[r²SCAN] Al2 Ca1 Y2 [No. 59]: unit cell volume = 292.7 Å³, number of atoms in the cell = 10, volume per atom = 29.27 Å³
[CHGNet 0.3.0 (machine-learned potential)] Al1 In1 O2 Ti4 [No. 187]: volume of the conventional unit cell = 113.1 Å³, number of formula units Z = 1, volume per atom = 14.14 Å³
[PBEsol] In7 N1 P6 [No. 119]: conventional cell volume (Z = 2) = 664.0 Å³
[r²SCAN] ZnTiGa2 [P4/mmm]: unit cell volume (4 atoms) = 59.37 Å³
[r2SCAN+D4] Bi4Se4I3Cl [Cm]: volume of the conventional unit cell = 823.8 Å³, number of formula units Z = 2, volume per atom = 34.33 Å³
[r²SCAN] S1 Se1 Zn2 [No. 115]: unit-cell volume = 168.8 Å³, number of formula units Z = 2
[PET-MAD-S 1.6 (machine-learned potential)] Pb5 Se6 Zn1 [No. 12]: cell volume (Z = 2) = 669.4 Å³
[r²SCAN] N17 V16 [No. 1]: unit-cell volume = 286.8 Å³, number of formula units Z = 1, volume per atom = 8.690 Å³
[r2SCAN+D3(BJ)] Ca2 S4 Sn1 [No. 55]: unit-cell volume = 314.1 Å³, number of formula units Z = 2
[r2SCAN+rVV10] Na1 P5 [No. 62]: unit-cell volume = 494.9 Å³, number of formula units Z = 4
[PBE] HfN [P63/mmc]: volume of the conventional unit cell = 46.98 Å³, number of formula units Z = 2
[PET-OMAD-S (machine-learned potential)] Ru2 V5 [No. 12]: unit cell volume = 181.0 Å³, number of atoms in the cell = 14, volume per atom = 12.93 Å³
[r²SCAN] Mo3 Nb4 O14 Rb4 [No. 174]: cell volume = 359.0 Å³, number of atoms in the cell = 25, volume per atom = 14.36 Å³
[PET-OMat-S (machine-learned potential)] Mg2Hg6SeSTe6 [R3m]: unit cell volume (hexagonal axes) = 1631 Å³, number of formula units Z = 3
[r²SCAN] GeSi7 [P-4m2]: unit-cell volume (8 atoms) = 163.2 Å³
[MACE-MPA-0 (machine-learned potential)] Ga1 Li1 O2 [No. 166]: unit cell volume (hexagonal axes, 12 atoms) = 135.4 Å³